| Compound | Symmetry | System | Functional | Remark | Result | experiment |
|---|---|---|---|---|---|---|
| CaBi2O4 (110) surface | #15 | top layer Bi, then CaO3, from the bulk band edges | HSE06 hybrid DFT | - | surface electron affinity 1.7 eV | - |
| Ca2Pt3Ge5 | #72 | - | r2SCAN meta-GGA | - | volume 19 Å³ per atom | - |
| La2Pd3AuZn4 | P-4m2 | - | r2SCAN meta-GGA | - | shear modulus 11.8 GPa; Young's modulus 34.1 GPa; Poisson ratio 0.44; density 8.90 g/cm³; hydrostatic bulk modulus 93.0 GPa; universal anisotropy index 2.6 | - |
| Rb2Cu2TiS4 | #132 | - | r2SCAN meta-GGA | - | rms displacement along one axis at 298 K (Rb) 0.137 Å; rms displacement along one axis at 298 K (Cu) 0.121 Å; rms displacement along one axis at 298 K (Ti) 0.087 Å; rms displacement along one axis at 298 K (S) 0.105 Å | - |
| Cs2Mg3ScF12 | R-3m | - | HSE06 hybrid DFT | - | calculated band gap 0.0 eV | - |
| CuAlTeS | #9 | substitutional N impurity at the S site | r²SCAN with HSE06 band edges | further charges may be stable | unpaired electrons (charge 0) 1; unpaired electrons (charge -1) 0.00 | - |
| Ga7P5Sb2 | R3m | - | r2SCAN meta-GGA | - | volume 23 Å³ per atom | - |
| AgCd2AlSe4 | I-42m | - | r²SCAN+rVV10 | - | highest phonon frequency 371 cm-1; highest longitudinal phonon frequency at gamma 371 cm-1; mean phonon frequency 148 cm-1; Debye temperature of the mean phonon frequency 284 K; widest phonon gap 124 cm-1; zero point energy 27.5 meV/atom | - |
| sinoite (Si2N2O) | - | Si-site vacancy next to a substitutional F impurity at the O site | HSE06 hybrid DFT | the host may rearrange around v_Si(-2); v_Si can rearrange into a lower defect | binding energy (positive if they attract) (Fermi level at mid-gap) 4.26 eV | - |
| MnSnF6 | #148 | 300 K | r²SCAN+U | - | lattice thermal conductivity 3.6 W/(m K); isotopically pure lattice thermal conductivity 3.6 W/(m K); lattice thermal conductivity in 100 nm grains 3.0 W/(m K); lattice thermal diffusivity 1.5 mm²/s; isochoric heat capacity 2.42 MJ/(m³ K); heat capacity weighted anharmonic linewidth percent of frequency 4.0 | - |
| P-3m1 TiSe2(0001) on Fd-3m CoCr2O4(111) | - | - | r²SCAN+rVV10 with HSE06 band edges | this method failed a lab check: a barrier's change between two metals on one substrate | electron barrier 2.30 eV; hole barrier 1.55 eV | - |
| La8RuCu2 | #12 | - | r2SCAN meta-GGA | - | mean Bader charge (La) 0.66 e; mean Bader charge (Ru) -2.03 e; mean Bader charge (Cu) -1.61 e | - |
| Zr6SeS3 | Amm2 | - | rVV10 | - | transverse speed of sound in a polycrystal 3.029 km/s; elastic Debye temperature 364.4 K | - |
| ZnPuF6·3H2O | #15 | - | r2SCAN meta-GGA | - | energy above hull 0.0 meV/atom; cohesive energy 4.08 eV/atom; density 4.83 g/cm³; formation energy with spin-orbit coupling -2.180 eV/atom | - |
| Li2TaO3 | Fddd | - | r2SCAN meta-GGA | - | vibrational free energy (50 K) 67 meV/atom; vibrational free energy (100 K) 65 meV/atom; vibrational free energy (200 K) 58 meV/atom; vibrational free energy (298 K) 42 meV/atom; vibrational free energy (600 K) -40 meV/atom; vibrational free energy (1000 K) -205 meV/atom | - |
| DyAsO | #44 | - | r2SCAN meta-GGA | 4f levels left out | calculated band gap 0.0 eV | - |
| HfW4Si3C8 | #156 | ε_biax = +1.5% in the (0001) plane | DFT (PBEsol) | - | volume 12 Å³ per atom | - |
| AmO2 | Fm-3m | - | r2SCAN meta-GGA | - | plasma frequency 3.10 eV; rms Fermi velocity 2.62 ×10⁵ m/s; resistivity times mean free path 13.5 ×10⁻¹⁶ Ω m²; spin polarisation of current 100 % | - |
| Pb3Mg3(TeO6)(PO4)2 | #150 | hole carriers | r²SCAN+SOC | - | Seebeck coefficient at 300 K (doping 1e+18 per cm³) 639 μV/K; Seebeck coefficient at 300 K (doping 1e+19 per cm³) 441 μV/K; Seebeck coefficient at 300 K (doping 1e+20 per cm³) 251 μV/K; Seebeck coefficient at 300 K (doping 1e+21 per cm³) 93 μV/K | - |
| BaIn2Te2Se2 | #66 | - | r²SCAN+rVV10 | - | electron effective mass 0.39 electron masses | - |
| TiPd5Al | #123 | - | r2SCAN meta-GGA | - | formation energy -0.7 eV per atom | - |
| Ag2In2SiS6 | #9 | hole carriers | r²SCAN+SOC | - | Seebeck coefficient at 300 K (doping 1e+18 per cm³) 536 μV/K; Seebeck coefficient at 300 K (doping 1e+19 per cm³) 341 μV/K; Seebeck coefficient at 300 K (doping 1e+20 per cm³) 167 μV/K; Seebeck coefficient at 300 K (doping 1e+21 per cm³) 78 μV/K | - |
| SrLaMnO4 | #107 | - | r²SCAN+U | - | width of hyperbolic range 0.27 eV; mean interband ε2 from 800 to 2500 nm 2.3 | - |
| CaLaGa3OS6 | #4 | - | r2SCAN meta-GGA | - | energy above hull 0.0 meV/atom; cohesive energy 4.60 eV/atom; density 3.76 g/cm³ | - |
| brownmillerite-type Ca2Al2O5 | - | substitutional N impurity at the O site, Wyck. 8c, x/a = 0.14, y/b = 0.06, z/c = 0.48 | r²SCAN with HSE06 band edges | further charges may be stable | emission width at 300 K (electron capture at charge 0) 0.74 eV | - |
| BaCaMgSb2 | #36 | 600 K | r²SCAN+rVV10 | - | cubic forces at classical thermal displacements percent of harmonic 26; four phonon percent of heat carrying phonons scattering 15; tunnelling percent of conductivity 11 | - |
| NaOCN | #160 | - | HSE06+D3, of the electrons alone, at long wavelengths | - | birefringence 0.246; refractive index 1.459 | refractive index 1.389 (F5_1 type, at 589 nm, in the basal plane) |
| Sr3Ni4Sn4 | #217 | - | r2SCAN meta-GGA | - | interband ε2 (3 eV) 11; interband ε2 (5 eV) 6.3 | - |
| HfCuGa2 | #123 | in the TaCuGa2 lattice | DFT-LDA | - | density of states within about 0.2 eV of the Fermi level 0.296 states/eV per atom; mean Fermi velocity 6.856 10⁵ m/s | - |
| ZrTa2Al | P4mm | - | r2SCAN meta-GGA | - | unscreened plasma energy of free electrons 4.15 eV; least unscreened plasma energy over polarisations 3.38 eV; lowest plasmon 18.92 eV; sunlight absorbed by an opaque piece 42 %; daylight through a 10 nm film 17 %; width of hyperbolic range 0.00 eV | - |
| UGe2 | #65 | - | r2SCAN meta-GGA | - | bulk modulus 81 GPa | - |
| Ca2BiGaO6 | P21/c | Sn on Bi's site, in equilibrium with the phases into which the crystal would decompose | r²SCAN with HSE06 band edges | further charges may be stable | formation energy with Fermi level at valence band top (charge +1) 0.62 eV; formation energy with Fermi level at valence band top (charge 0) 1.55 eV; formation energy with Fermi level at valence band top (charge -1) 2.51 eV | - |